DFT results

MoS2 (P63/mmc), Zr migration by the interstitial mechanism, bulk 2H, charge 0; r2SCAN (remark: In r2SCAN a form with the displaced host atom further from the guest, or the host further rearranged, lies up to 0.3 eV below the lowest compact form); barrier to migration along the (0 0 1) plane: 1.06 eV; upper bound on the 3D migration barrier: 2.38 eV
zinc blende gallium monoarsenide, Cl_i migration, charge state +1; CCSD(T) embedded in RPA+ (remark: not checked against measurements); activation energy for 3D migration: 1.17 eV
zinc blende boron nitride (F-43m), interstitial vanadium diffusion, charge state +2, unpaired electrons: 3; HSE06 (remark: If the spin changes on the way, to 1 unpaired electrons, the barrier in r2SCAN could be as low as 1.42 eV; If the spin changes on the way, to 1 unpaired electrons, the barrier in HSE06 could be as low as 1.44 eV); migration barrier for 3D diffusion: 2.03 eV
BaSi4O9 (P-6c2), Ba vacancy diffusion, ion charge: 2, path: the easiest; HSE06 on a learned potential's paths; E_mig: 2.00 eV